First-principles data

At the DFT-r2SCAN level, dysprosium disulfide (P4/nmm) shows a conventional cell volume of 117.5 Å³ and a number of formula units Z of 2. At the r2SCAN+rVV10 level, AuNaS (Cmcm) shows a conventional cell volume (12 atoms) of 268.1 Å³. At the DFT-r2SCAN level, tetragonal YNbO4 (I41/a) shows a conventional cell volume (Z = 4) of 296.7 Å³ and a volume per atom of 12.36 Å³. At the MACE-MPA-0 (machine-learned potential) level, Sr3Ca3Hg4 (Amm2) shows a conventional cell volume of 677.3 Å³ and a number of formula units Z of 2. According to r2SCAN+rVV10, elemental bismuth-II has a conventional cell volume (4 atoms) of 132.6 Å³. At the DFT-PBEsol level, B2 CdLu shows a conventional cell volume of 47.14 Å³ and a number of formula units Z of 1. At the DFT-r2SCAN level, MnNi7 (Fm-3m) shows a conventional cell volume (Z = 4) of 346.6 Å³. At the DFT-PBE level, K3O4Sb (P2/c) shows a conventional cell volume (Z = 2) of 271.8 Å³.